Simulation summary

trigonal Ge2Si2BiAs5 (P-3m1)
functional: r²SCAN+rVV10
mass density: 5.23 g/cm³
decomposition energy (negative if stable): 63 meV atom⁻¹
cohesive energy: 3.58 eV/atom

BiScAl2N4 (R-3m)
functional: PBEsol
mass density: 6.887 g/cm³
mean NN distance: 2.161 angstrom
cell length a: 3.115 angstrom
c: 31.33 angstrom
⟨dNN⟩ (Bi site, 6-fold coordination): 2.511 angstrom

monoclinic WSiO4 (C2/m)
functional: r²SCAN+U
mass density: 8.05 g/cm³
decomposition energy (negative if stable): 101 meV atom⁻¹

Mg4Cu3Sb4 (P-43m)
functional: r2SCAN
mass density: 5.60 g/cm³
cohesive energy: 2.95 eV/atom
density of states at the Fermi level: 0.197 per eV per atom

cubic TlPaO3 (Pm-3m)
functional: r2SCAN
mass density: 9.57 g/cm³
cohesive energy: 6.34 eV/atom

cubic LiCu3HfS4 (P-43m)
functional: PBE
mass density: 4.71 g/cm³
decomposition energy (negative if stable): 4 meV atom⁻¹
cohesive energy: 4.25 eV/atom

SrGe(BO3)2 (R-3)
functional: r2SCAN
mass density: 4.26 g/cm³
decomposition energy (negative if stable): 14 meV atom⁻¹
cohesive energy: 6.10 eV/atom

cubic Ta4Re3Pt (Im-3m)
functional: PBE
mass density: 18.51 g/cm³
decomposition energy (negative if stable): 123 meV atom⁻¹
cohesive energy: 8.05 eV/atom
density of states at the Fermi level: 0.60 per eV per atom